First-principles data

- NaPb4CuTe5 (space group I-4): r²SCAN density-of-states mass of the holes 1.206 mₑ, holes' distance to the next band at their edge 0.35 eV, complexity factor of the electrons 5.0
- LiBaSb (space group P63/mmc): r²SCAN+rVV10 density-of-states mass of the holes 0.612 mₑ, holes' distance to the next band at their edge 0.02 eV, contrast between the electrons' and the holes' directions 3.9, mean mass of the heavier carrier 0.43 mₑ
- CsZnScSe3 (space group Cmcm): r²SCAN density-of-states mass of the holes 1.14 mₑ, holes' distance to the next band at their edge 0.08 eV, holes' least distance to the next band, among the states near their edge 0.02 eV
- TlPb4CuTe5 (space group I-4): r²SCAN density-of-states mass of the holes 1.375 mₑ, holes' distance to the next band at their edge 0.46 eV, complexity factor of the electrons 4.1
- Mg2AsI (space group P63mc): r²SCAN density-of-states mass of the holes 3.159 mₑ, holes' distance to the next band at their edge 0.00 eV